At the r2SCAN meta-GGA level, tetragonal Ta2NbO3 (P4/mmm, tetragonal) shows a unit cell volume of 74.70 Å³ and a number of formula units Z of 1.